According to r2SCAN+rVV10, As<sub>3</sub>In<sub>4</sub>Sb in P-43m, no. 215 has a principal component of the electric field gradient at the indium site of -0.82 ×10²¹ V/m², an EFG asymmetry (In) of 0.00, a magnitude of e²qQ/h at the In site of 15.3 MHz, a highest nuclear quadrupole resonance frequency of indium of 2.55 MHz, a principal component of the electric field gradient at the antimony site of 0.00 ×10²¹ V/m² and a principal component of the electric field gradient at the arsenic site of 3.03 ×10²¹ V/m².
According to r2SCAN, SiTi in Cmcm, no. 63 has a principal component of the electric field gradient at the titanium site of -1.07 ×10²¹ V/m², an EFG asymmetry (Ti) of 0.50, a magnitude of e²qQ/h at the Ti site of 6.37 MHz, a highest nuclear quadrupole resonance frequency of titanium of 1.33 MHz, a principal component of the electric field gradient at the silicon site of -1.04 ×10²¹ V/m² and an EFG asymmetry (Si) of 0.23.